SmCr4Al8 (space group I4/mmm) by r²SCAN => incompressibility 97 GPa
ZrWCoSi2 (space group I-4m2) by SevenNet-l3i5 (machine-learned potential) => incompressibility 182 GPa
orthorhombic Y$_3$Ge$_5$ (space group Fdd2) by r²SCAN => incompressibility 78 GPa
tetragonal MgBeSi$_2$As$_4$ (space group I$\bar{4}$2m) by BEEF-vdW => incompressibility 66 GPa
tetragonal AlPt$_2$Pd (space group P4/mmm) by r²SCAN => incompressibility 226 GPa
monoclinic SbP$_2$ (space group C2/m) by r2SCAN+rVV10 => incompressibility 29 GPa
monoclinic TaMg$_2$N$_3$ (space group C2/c) by PET-MAD-S 1.6+D3(BJ) (machine-learned potential) => incompressibility 144 GPa
Zr4Rh2N (space group Fd-3m) by r²SCAN => incompressibility 176 GPa